{"compound": "Sr5Nb4O15", "space_group": "P-3c1", "method": "r2SCAN+rVV10", "density [g/cm³]": 5.51, "energy above competing phases [meV/atom]": -28, "cohesive energy [eV/atom]": 6.59, "experimental value": "Sr5Nb4O15 (phase not stated): density 5.49 g/cm³ (from XRD lattice parameters)"}
{"compound": "Mn(H2PO4)2·2H2O", "space_group": "P2_1/c", "method": "r2SCAN+U+rVV10", "shear modulus [GPa]": 23.5, "Young's modulus [GPa]": 60.8, "Poisson ratio": 0.29, "density [g/cm³]": 2.47, "hydrostatic bulk modulus [GPa]": 42.7, "universal anisotropy index": 0.90, "experimental value": "density 2.4 g/cm³"}
{"compound": "La4Bi2O9", "space_group": "P1", "system": "V_{La} center, 1a (0.05, 0.68, 0.36), allowed μi giving the lowest defect ΔHf", "method": "r2SCAN with HSE06 band edges", "remark": "further charges may be stable", "formation energy with Fermi level in mid gap [eV]": 0.39}
{"compound": "C15 SrAl2", "method": "DFT-r2SCAN", "permittivity at 633 nm (ε1)": -7.8, "permittivity at 633 nm (ε2)": 16}
{"compound": "tetragonal Zr3GeO8(101) on top of hexagonal BeO(11-20)", "method": "r2SCAN+rVV10", "work of separation [J/m²]": 1.34, "shortest distance across [Å]": 1.59, "interface dipole [eV]": -1.08}
{"compound": "In2Te2Se", "space_group": "Cc", "method": "DFT-r2SCAN", "powder d [pm/V]": 75.6, "largest d with pump and harmonic polarised alike [pm/V]": 145, "Miller ratio [pm/V]": 0.213}
{"compound": "CuRuTeO6", "space_group": "C2/c", "method": "DFT-r2SCAN", "sizes of spin moments (with spin-orbit coupling, Cu) [μB]": 0.59, "sizes of spin moments (with spin-orbit coupling, Ru) [μB]": 1.20, "net spin moment (with spin-orbit coupling) [μB per formula unit]": 2.99}
{"compound": "NaPaBrCl4", "space_group": "C2/m", "method": "r2SCAN+rVV10", "mean Bader charge (Na) [e]": 0.89, "mean Bader charge (Pa) [e]": 2.45, "mean Bader charge (Br) [e]": -0.59, "mean Bader charge (Cl) [e]": -0.69}
{"compound": "Ba15Sr8EuAs16", "space_group": "P1", "system": "(010)-oriented surface", "method": "DFT-r2SCAN", "surface energy [J/m²]": 0.4}
{"compound": "Fm-3m Ag(100) on P21/c Bi2O3(010)", "method": "r2SCAN+rVV10 with HSE06 band edges", "remark": "this method failed a lab check: a barrier's change between two metals on one substrate", "hole barrier [eV]": 2.19}
{"compound": "scandium tantalate (ScTaO4)", "space_group": "C2/c", "method": "DFT-r2SCAN", "cohesive energy with spin-orbit coupling [eV/atom]": 7.24}
{"compound": "Tl2Te3", "space_group": "C2/c", "method": "r2SCAN+rVV10 shifted to the HSE06 gap", "refractive index at 589 nm (along b)": 4.86, "refractive index at 589 nm (at 29° from a)": 6.02, "refractive index at 589 nm (at 45° from c)": 6.32}
{"compound": "KZn2(BO3)Cl2", "space_group": "R32", "system": "F on O's site", "method": "r2SCAN with HSE06 band edges", "zero phonon line (hole capture at charge -1) [eV]": 3.57, "relaxation energy (hole capture at charge -1) [eV]": 1.20, "mean phonon energy (hole capture at charge -1) [meV]": 55, "lower bound on the Huang Rhys factor (hole capture at charge -1)": 21.7, "classical barrier to nonradiative capture (hole capture at charge -1) [eV]": 1.18, "emission peak if radiative (hole capture at charge -1) [eV]": 2.38}
{"compound": "3R-copper indium oxide", "system": "Mg_{In} center", "method": "r2SCAN with HSE06 band edges", "transition level above valence band (0/-1) [eV]": 0.14, "transition level below conduction band (0/-1) [eV]": 1.55}
{"compound": "V3S2", "space_group": "I4/mmm", "method": "r2SCAN+rVV10", "remark": "metallic, and in good metals electrons carry most of the heat", "bulk over shear modulus": 1.11, "longitudinal sound speed [km/s]": 5.35, "transverse sound speed [km/s]": 3.42, "mean sound speed [km/s]": 3.76, "Debye temperature [K]": 455, "minimum lattice thermal conductivity [W/(m K)]": 1.1}
{"compound": "CsLiHgTe2", "space_group": "I-4m2", "system": "self-trapped electron", "method": "r2SCAN+rVV10", "remark": "no self-trapped carrier was found", "trapping energy [eV]": 0.00}
{"compound": "Mn2O3(OH)", "space_group": "Pmc21", "method": "r2SCAN+U", "Curie Weiss temperature [K]": -33}
{"compound": "Ca2FeO3Cl", "space_group": "P4/nmm", "method": "r2SCAN+U", "electron effective mass [electron masses]": 19.00}
{"compound": "Y3Cu2Al9", "space_group": "Immm", "method": "DFT-r2SCAN", "states at the Fermi level [per eV per atom]": 0.26}
{"compound": "W4Mn", "space_group": "I4/m", "method": "DFT-r2SCAN", "bulk modulus [GPa]": 251}
{"compound": "Hf2ZnAl", "space_group": "Amm2", "method": "DFT-r2SCAN", "states at Fermi level with spin-orbit coupling [per eV per atom]": 0.59, "cohesive energy with spin-orbit coupling [eV/atom]": 4.62}
{"compound": "RbFe2S3", "space_group": "Cmcm", "system": "600 K", "method": "DFT-r2SCAN", "cubic forces at classical thermal displacements percent of harmonic": 29, "four phonon percent of heat carrying phonons scattering": 32, "tunnelling percent of conductivity": 21}
{"compound": "Zr2Ni3AgAl2", "space_group": "P3m1", "method": "DFT-r2SCAN", "resistivity times mean free path along worst axis [×10⁻¹⁶ Ω m²]": 74.5}
{"compound": "CuPdSbSe3", "space_group": "P2_12_12_1", "method": "DFT-r2SCAN", "mean Bader basin volume (Cu) [Å³]": 14.7, "mean Bader basin volume (Pd) [Å³]": 19.8, "mean Bader basin volume (Sb) [Å³]": 25.6, "mean Bader basin volume (Se) [Å³]": 25.8}